Crystal & Symmetry & System & Functional & Remark & Total magnetic moment per atom [μB/atom] & lab value \\
\hline
AgPuRbSe$_{3}$ & Cmcm & - & r2SCAN+rVV10 & - & 0.00 & - \\
CrMnO$_{4}$ & Cmcm & - & r2SCAN0 & not the ground state & 0.83 & Mn0.5Cr0.5O2 (alloy, orthorhombically distorted rutile, CaCl2 type, Pnnm): saturation moment per atom 0.107 μB \\
spiroffite (Mn$_{2}$O$_{8}$Te$_{3}$) & - & - & r2SCAN+U & - & 0.00 & - \\
LiLa2FeO6 & R-3 & -2% biaxial strain in the (11-20) plane & HSEsol & not the ground state & 0.30 & - \\